First-principles data

Crystal; Symmetry; Method; Electron mass (in the ab plane) [m_e]; Electron mass (along c) [m_e]
Ge2HfLi2Rh2Ti; P-4m2; r²SCAN; 1.4; 0.61